Computed values

Cr4RhIr (space group #216) by r2SCAN meta-GGA => chromium 3d density of states at the Fermi energy per eV per chromium atom 0.54, rhodium 4d density of states at the Fermi energy per eV per rhodium atom 0.41, iridium 5d density of states at the Fermi energy per eV per iridium atom 0.44
Rb3LaTm2S6 (space group C2/m) by r2SCAN+rVV10 => m*_DOS (electrons) 1.3 m₀, N_C (300 K) 3.8e+19 cm^-3, energy difference between the first and second conduction bands 0.42 eV, hole mass 1.1 m₀, density of states effective mass of holes 1.9 m₀, N_v at 300 K 6.8e+19 cm^-3
Hf2Nb5Ga3Al20 (space group Cmmm), (010) surface, slab: large by RPBE => hydrogen adsorption energy calculated with the RPBE functional -0.03 eV, nitrogen adsorption energy calculated with the RPBE functional -1.05 eV, hydrogen adsorption energy minus nitrogen adsorption energy calculated with the RPBE functional 1.02 eV
Cr2MnRuN (space group Amm2) by r2SCAN meta-GGA => ρλ figure of merit along the worst transport axis 24.3 ×10⁻¹⁶ Ω m²
Bi2Al4O9 (space group Pbam), Er on Bi's site, in the growth that favours it most by r2SCAN with HSE06 band edges => formation energy at the VBM for charge state 0 1.31 eV, formation energy at the VBM for charge state -1 5.61 eV, formation energy at the VBM for charge state -2 9.57 eV
Ca2CoNi2 (space group #71) by r2SCAN meta-GGA => maximum local spin magnetic moment μ_spin within a sphere 1.85 μ_B
W2MoSe4S2 (space group #156) by r2SCAN+rVV10 => hull distance 41 meV atom⁻¹, E_coh 5.14 eV/atom, crystal density 7.64 g/cm3, E_form (SOC) -0.704 eV/atom
Na2Zn3(SeO3)4 (space group #15) by r2SCAN meta-GGA => effective electron mass m*_e (∥ [101]) 1.5 m₀, effective electron mass at 11° to the [10−1] direction 3.8 m₀, electron effective mass along b 12 m₀
AuCu2Zn (space group #123) by DFT (PBEsol) => atomic volume 13.3 A^3/atom
C8H2Cl4O4 (space group #12) by vdW-DF2 (remark: doubtful: it includes the strain energy of another functional's geometry) => enthalpy of formation -0.61 eV/atom
Ti2TaPt5 (space group Ibam) by r2SCAN meta-GGA => density of states at the Fermi energy 0.44 per eV per atom
CeAl4C4 (space group #87) by r2SCAN meta-GGA => energy offset between the first and second valence bands 0.00 eV
CuCN2 (space group #63), two-dimensional structure, 2L by r2SCAN+D3(BJ) (remark: doubtful) => cleavage energy E_cl 0.58 J m⁻²
InSnSe3 (001) surface (space group #2), 21.6 Å slab by r2SCAN meta-GGA => average DOS within approximately ±0.2 eV of the Fermi level 0.215 states/eV per atom
ZnSnP2 (space group #115), (001) biaxial strain, ε = -2% by MS2 => atomic volume 22.0 A^3/atom
Co2Al2PbSi (space group #74) by HISS => calculated band gap 0.00 eV